We ran PBEsol+SOC on TaMoCo6 [P-6m2, No. 187] (same cell size and shape as TaMoRh6) (remark: doubtful) and found that its net spin moment is 0.36 μB/atom.
We ran r2SCAN on Ca2Ag2SiO5 [Ama2, No. 40] and found that its net spin moment is 0.00 μB/atom.